When Sr5As2P6 (C2/m) is calculated with r2SCAN+rVV10, the energy above the convex hull is 12 meV/atom, the cohesive energy (E_coh) is 3.91 eV atom⁻¹ and the density is 3.77 g/cm^3.

Experiment gives Li3AuO3 (P42/mnm) a density of 5.93 g/cm³ (powder, from unit cell). We ran r2SCAN on Li3AuO3 (P42/mnm) and found that its energy above the convex hull is 0.0 meV/atom, its cohesive energy (E_coh) is 3.89 eV atom⁻¹, its density is 5.98 g/cm^3 and its energy of formation including the spin-orbit interaction is -1.517 eV atom⁻¹.

When Ca2PdO4 (Pbam) is calculated with r2SCAN, the energy above the convex hull is 0.0 meV/atom, the cohesive energy (E_coh) is 4.94 eV atom⁻¹ and the density is 4.79 g/cm^3.

When NaCoNp2S4 (No. 63) is calculated with r2SCAN, the energy above the convex hull is 85 meV/atom, the cohesive energy (E_coh) is 4.92 eV atom⁻¹ and the density is 6.15 g/cm^3.

We ran r2SCAN+U on SrNiIrO6 (No. 149) and found that its energy above the convex hull is 54 meV/atom, its density is 6.13 g/cm^3 and its energy of formation including the spin-orbit interaction is -1.409 eV atom⁻¹.

We ran r2SCAN on LiBi2InO6 (No. 146) and found that its energy above the convex hull is 69 meV/atom, its cohesive energy (E_coh) is 3.95 eV atom⁻¹, its density is 7.83 g/cm^3 and its energy of formation including the spin-orbit interaction is -1.297 eV atom⁻¹.

When Na2YScTe4 (No. 10) is calculated with r2SCAN+rVV10, the energy above the convex hull is 8 meV/atom, the cohesive energy (E_coh) is 4.09 eV atom⁻¹, the density is 4.81 g/cm^3 and the energy of formation including the spin-orbit interaction is -1.477 eV atom⁻¹.

When Ba2CdCl6 (No. 14) is calculated with r2SCAN+rVV10, the energy above the convex hull is 12 meV/atom, the cohesive energy (E_coh) is 4.00 eV atom⁻¹ and the density is 3.92 g/cm^3.